Crystal	Space group	Case	Theory	Remark	Result
Cu4CoIn3Te8 (copper cobalt indium telluride)	P-4, no. 81	(110) surface, slab: large	DFT-r2SCAN	-	H adsorption energy (r2SCAN) 0.23 eV; E_ads of CO (r2SCAN) -1.30 eV; r²SCAN adsorption energy difference ΔE_H − ΔE_CO 1.53 eV
PdAu6Tl intermetallic	I4/mmm, no. 139	(001) surface, slab: large	DFT-r2SCAN	-	H adsorption energy (r2SCAN) 0.05 eV; O adsorption energy (r2SCAN) 1.52 eV; E_ads(H) − E_ads(O) (r2SCAN) -1.47 eV
Hf2Ta2C3 (hafnium tantalum carbide)	C2/m, no. 12	-	DFT-r2SCAN	−1.45 eV on another face	H adsorption energy (r2SCAN) -0.858 eV
VAl8	I4/mmm	(301) surface	DFT-r2SCAN	-	H adsorption energy (r2SCAN) -0.31 eV; Cl adsorption energy (r2SCAN) -1.43 eV; E_ads(H) − E_ads(Cl) (r2SCAN) 1.12 eV